DFT results

Q: What does DFT-HSE06 give for Mg₆ZnMnO₈ in P4/mmm, No. 123?
A: The sizes of the largest moments within atomic spheres (Mn) is 4.16 μB.

Q: What does DFT-HSE06 give for KPbVBr6 in P-31c?
A: The sizes of the largest moments within atomic spheres (V) is 1.85 μB.